Task: estimate the HSE06 hybrid DFT result for vacancy-mediated iron diffusion on the aluminum sublattice in AlN (q = -3, unpaired electrons: 5).
Answer: ΔEm for migration in the (0 0 1) plane 2.33 eV and energy of the highest-lying transition state in which the impurity atom moves 1.41 eV